Simulation summary

formula  space group  functional  result
InPd5  P-62m  r2SCAN  mean Bader charge (Pd) -0.17 e; mean Bader charge (In) 0.87 e
GaMn2Sr3O9  P-3m1  r²SCAN+U  mean Bader charge (Sr) 1.63 e; mean Bader charge (Mn) 2.02 e; mean Bader charge (Ga) 2.05 e; mean Bader charge (O) -1.22 e
Cu4Y3Si2  P-62m  r2SCAN  mean Bader charge (Y) 1.63 e; mean Bader charge (Cu) -0.51 e; mean Bader charge (Si) -1.43 e
Ba3Sr5  Cmmm  r2SCAN  mean Bader charge (Ba) 0.42 e; mean Bader charge (Sr) -0.25 e
CsCuNpSe3  Cmcm  r²SCAN+rVV10  mean Bader charge (Cs) 0.80 e; mean Bader charge (Cu) 0.35 e; mean Bader charge (Np) 1.87 e; mean Bader charge (Se) -1.00 e
Fe6Ge2Si  P-62m  r2SCAN  mean Bader charge (Fe) 0.17 e; mean Bader charge (Ge) -0.47 e; mean Bader charge (Si) -0.07 e
CrP2O6  C2/c  r²SCAN+U  mean Bader charge (Cr) 1.58 e; mean Bader charge (P) 3.89 e; mean Bader charge (O) -1.56 e
Pd7V3  C2/m  r2SCAN  mean Bader charge (V) 1.18 e; mean Bader charge (Pd) -0.51 e
Ga2PtPd6  Fmmm  r2SCAN  mean Bader charge (Pd) -0.18 e; mean Bader charge (Pt) -0.45 e; mean Bader charge (Ga) 0.77 e
cubic double perovskite strontium nickel tungstate  -  r²SCAN+U  mean Bader charge (Sr) 1.65 e; mean Bader charge (Ni) 1.39 e; mean Bader charge (W) 3.17 e; mean Bader charge (O) -1.31 e
beta-V6Fe4Cu3O24  -  r²SCAN+U  mean Bader charge (Cu) 1.31 e; mean Bader charge (Fe) 2.00 e; mean Bader charge (V) 2.31 e; mean Bader charge (O) -1.07 e
C12H14N10O  P-1  r²SCAN+rVV10  mean Bader charge (C) 0.75 e; mean Bader charge (H) 0.38 e; mean Bader charge (O) -1.24 e; mean Bader charge (N) -1.31 e
SrLaRh  R-3m  r²SCAN+rVV10  mean Bader charge (Sr) 0.94 e; mean Bader charge (La) 0.95 e; mean Bader charge (Rh) -1.89 e
CuFeSc2  Fm-3m  r2SCAN  mean Bader charge (Sc) 1.42 e; mean Bader charge (Fe) -1.41 e; mean Bader charge (Cu) -1.43 e
IrCo2Hf3  Cmmm  r2SCAN  mean Bader charge (Hf) 1.51 e; mean Bader charge (Co) -1.17 e; mean Bader charge (Ir) -2.18 e
NbZrLaN3  P21/m  r2SCAN  mean Bader charge (La) 1.66 e; mean Bader charge (Zr) 2.07 e; mean Bader charge (Nb) 1.60 e; mean Bader charge (N) -1.78 e
TiWMoCr  F-43m  r2SCAN  mean Bader charge (Ti) 1.22 e; mean Bader charge (W) -0.70 e; mean Bader charge (Mo) -0.57 e; mean Bader charge (Cr) 0.05 e
Ga2CrSbO8  Cmmm  r²SCAN+U  mean Bader charge (Ga) 2.06 e; mean Bader charge (Cr) 2.23 e; mean Bader charge (Sb) 3.10 e; mean Bader charge (O) -1.18 e
Ru6PdP4  P-6m2  r2SCAN  mean Bader charge (Ru) 0.13 e; mean Bader charge (Pd) 0.09 e; mean Bader charge (P) -0.21 e
NiRuGa2  Fm-3m  r2SCAN  mean Bader charge (Ni) -0.20 e; mean Bader charge (Ru) -0.78 e; mean Bader charge (Ga) 0.49 e
MoTa4Ba3O15  P4/mbm  r²SCAN+U  mean Bader charge (Ba) 1.63 e; mean Bader charge (Ta) 3.03 e; mean Bader charge (Mo) 2.39 e; mean Bader charge (O) -1.29 e
Ga2InBaGe  Imm2  r2SCAN  mean Bader charge (Ba) 1.26 e; mean Bader charge (In) 0.01 e; mean Bader charge (Ga) -0.25 e; mean Bader charge (Ge) -0.75 e
Ti6Co7  R-3m  r2SCAN  mean Bader charge (Ti) 0.99 e; mean Bader charge (Co) -0.85 e
Ru2HoSi2  I4/mmm  r2SCAN  mean Bader charge (Ho) 1.72 e; mean Bader charge (Ru) -1.15 e; mean Bader charge (Si) 0.29 e
HfTh2Ca3P6  C2/m  r2SCAN  mean Bader charge (Ca) 1.45 e; mean Bader charge (Th) 2.08 e; mean Bader charge (Hf) 2.00 e; mean Bader charge (P) -1.75 e
Pt3Co  P4/mmm  r2SCAN  mean Bader charge (Co) 0.64 e; mean Bader charge (Pt) -0.21 e
Tl4OBrCl  P21/m  r²SCAN+rVV10  mean Bader charge (Tl) 0.64 e; mean Bader charge (O) -1.17 e; mean Bader charge (Br) -0.67 e; mean Bader charge (Cl) -0.73 e
Zn3Ni2  R-3m  r2SCAN  mean Bader charge (Ni) -0.28 e; mean Bader charge (Zn) 0.18 e
PdNa2F6  P321  r2SCAN  mean Bader charge (Na) 0.91 e; mean Bader charge (Pd) 1.90 e; mean Bader charge (F) -0.62 e
C15H11NO4S  P-1  r²SCAN+rVV10  mean Bader charge (C) 0.11 e; mean Bader charge (H) 0.17 e; mean Bader charge (O) -1.30 e; mean Bader charge (N) -1.46 e; mean Bader charge (S) 3.22 e
La2AgGa3  P3m1  r2SCAN  mean Bader charge (La) 1.44 e; mean Bader charge (Ag) -0.87 e; mean Bader charge (Ga) -0.67 e
Rh8Cr  I4/mmm  r2SCAN  mean Bader charge (Cr) 1.03 e; mean Bader charge (Rh) -0.13 e